According to r2SCAN, AuRuO2 (R-3m, rhombohedral) has a crystal density of 11.03 g/cc, an energy above the convex hull of competing phases of 288 meV atom⁻¹, a cohesive energy (E_coh) of 4.46 eV/atom and a Fermi-level density of states of 0.43 per eV per atom. According to r²SCAN+rVV10 with HSE06 band edges, a KCl(100) [Fm-3m]/Mg2Si(110) [Fm-3m] heterostructure has an E_v(film) - E_v(substrate) of -5.22 eV and an E_c(film) - E_c(substrate) of 0.832 eV. According to HSE06+BSE, tetragonal lanthanum orthovanadate (under uniaxial strain of +2% in the [100] direction) (remark: doubtful) has a lowest direct exciton binding energy of 1.129 eV, a lowest dipole-allowed exciton energy of 3.931 eV and a BSE refractive index at 589 nm of 2.104. According to HSE06, AgAsSe2 (R-3m, rhombohedral) has a ΔE_f of -0.07 eV/atom. When AgAsSe2 (phase not stated) is measured, the formation enthalpy is -54.4 kJ/mol, or -0.141 eV/atom (298 K, EMF). According to r²SCAN+rVV10 with HSE06 band edges, Al on Zn's site in CdZn4Te4Se (Imm2) (site 4d at 0 0.4 0.03) has a (1+/0) charge transition level above the VBM of 2.01 eV and a donor ionization energy (1+/0) of 0.02 eV. According to r²SCAN+rVV10 with HSE06 band edges, a KMgF3(110) [Pm-3m]/RbLaO2(10-14) [R-3m] heterostructure has an E_v(film) - E_v(substrate) of -5.03 eV and an E_c(film) - E_c(substrate) of 0.0227 eV. At the r²SCAN+rVV10 level, C24H18CuN2O8 (P-1, triclinic) shows an energy separation between the spin-up and spin-down valence band maxima of 0.04 eV and a CBM offset between the two spin channels of 0.29 eV. According to r2SCAN, Pr2Zn6Ge3 (P-62m, hexagonal) has a bare conduction-electron plasma energy E_p of 1.79 eV, a lowest bare plasma energy over all polarisations of 1.62 eV, a lowest plasmon energy of 14.25 eV, a solar absorptance of an opaque sample of 42 %, a visible light transmittance of a 10 nm film of 10 % and a width of the hyperbolic region of 0.00 eV. At the r2SCAN level, MgZn2Te3 (Cmc21, orthorhombic) shows a modulus of rigidity of 20 GPa and an elastic modulus of 51 GPa. At the r²SCAN+rVV10 level, Al(OH)2Cl·2H2O (C2/c) shows a constant-volume specific heat capacity at 298 K of 1.21 J/g·K. At the N12-SX level, RuPSe (P21/c, monoclinic) (at 12 GPa) shows a theoretical bandgap energy of 0.96 eV. According to r²SCAN+rVV10, YScSe3 (C2/m, monoclinic) has a modulus of rigidity of 33.5 GPa, an elastic modulus of 82.4 GPa, a negative ratio of transverse to axial strain of 0.23, a crystal density of 4.76 g/cc, a bulk modulus (K) of 50.7 GPa and a universal anisotropic index of 0.13. At the r2SCAN level, YZn4 (I4/mmm) shows an optical reflectivity R at 450 nm of 42 %, an optical reflectivity R at 550 nm of 46 %, an optical reflectivity R at 633 nm of 66 % and an optical reflectivity R at 650 nm of 69 %. At the r²SCAN+rVV10 level, C14H10FNOS (P-1, triclinic) shows a m*_h,b of 6.3 m_0. At the PET-OMat-S (machine-learned potential) level, TiMo7 (P4/mmm, tetragonal) ((001) plane strained biaxially by -2%) shows a minimum optical phonon frequency ω_min at the Γ point (imaginary modes negative) of 151.8 cm⁻¹. At the r2SCAN level, the (101) surface of GaAlTeO6 (P42nm) shows a surface energy of 1.38 J m⁻².